First-principles data

Crystal & Space group & Case & Theory & Remark & Result \\
\hline
orthorhombic LaGaOS$_2$ & Pbcm & N$_{\mathrm{O}}$, in the growth environment that most promotes this defect & r2SCAN with HSE06 band edges & further charges may be stable & formation energy with Fermi level at valence band top (charge 0) 1.91 eV; formation energy with Fermi level at valence band top (charge -1) 2.40 eV \\
monoclinic Dy2O3 & C2/m & Ca on Dy's site, site 4i at 0.47 0 0.19, in the growth that favours it most & r2SCAN with HSE06 band edges & - & formation energy with Fermi level at valence band top (charge +1) 1.27 eV; formation energy with Fermi level at valence band top (charge 0) 1.37 eV; formation energy with Fermi level at valence band top (charge -1) 2.41 eV \\
triclinic K$_2$GeSe$_3$ & P$\bar{1}$ & V$_{\mathrm{Ge}}$, in the growth environment that most promotes this defect & r2SCAN+rVV10 with HSE06 band edges & - & formation energy with Fermi level at valence band top (charge +2) -0.13 eV; formation energy with Fermi level at valence band top (charge +1) 0.36 eV; formation energy with Fermi level at valence band top (charge 0) 1.03 eV; formation energy with Fermi level at valence band top (charge -1) 3.29 eV; formation energy with Fermi level at valence band top (charge -2) 5.29 eV; formation energy with Fermi level at valence band top (charge -3) 8.78 eV \\
kyanite (Al2SiO5) & P-1 & interstitial Si, in the growth that favours it most & r2SCAN with HSE06 band edges & - & formation energy with Fermi level at valence band top (charge -2) 21.26 eV \\
orthorhombic SrCaMgSbAs & Cmc2$_1$ & V$_{\mathrm{Sb}}$, in the growth environment that most promotes this defect & r2SCAN+rVV10 with HSE06 band edges & - & formation energy with Fermi level at valence band top (charge +2) 0.27 eV; formation energy with Fermi level at valence band top (charge +1) 0.72 eV; formation energy with Fermi level at valence band top (charge 0) 2.13 eV; formation energy with Fermi level at valence band top (charge -1) 4.00 eV \\
monoclinic Ag$_2$In$_2$Te$_3$S & C2 & V$_{\mathrm{Te}}$, Wyckoff 2a (0, 0.73, 0), at the chemical potential limit that most favors the defect & r2SCAN+rVV10 with HSE06 band edges & further charges may be stable & formation energy with Fermi level at valence band top (charge +2) 1.38 eV; formation energy with Fermi level at valence band top (charge 0) 1.70 eV; formation energy with Fermi level at valence band top (charge -2) 3.71 eV \\
TiSi2-type RuAl$_2$ & - & Ga$_{\mathrm{Al}}$, in the growth environment that most promotes this defect & r2SCAN with HSE06 band edges & - & formation energy with Fermi level at valence band top (charge 0) -0.02 eV \\
Sr7Hf(BO3)6 & R-3 & interstitial H, in the growth that favours it most & r2SCAN with HSE06 band edges & - & formation energy with Fermi level at valence band top (charge +1) -1.62 eV \\